Formula, Space group, Theory, DOS at the Fermi level [per eV per atom]
SrIn3Bi2, C2/m, r2SCAN+rVV10, 0.29
SrPtAs2, Cmcm, DFT-r2SCAN, 0.29
Sr2PdCu3Ge4, No. 115, DFT-r2SCAN, 0.44
Ti5MoPt2, No. 139, DFT-r2SCAN, 0.60
YCoNi2, R-3m, DFT-r2SCAN, 0.85
MgAlSi, P4/nmm, DFT-r2SCAN, 0.35
Zr2FeGe2, No. 12, DFT-r2SCAN, 0.41
Mg2Ni3Si5, Cmc21, DFT-r2SCAN, 0.25
Mg2Ni3In2, No. 166, DFT-r2SCAN, 0.35
Ti4ZnAlC2, No. 187, DFT-r2SCAN, 0.50
Ca2ScAg3, No. 123, DFT-r2SCAN, 0.71
Co2Pt, No. 63, DFT-r2SCAN, 0.53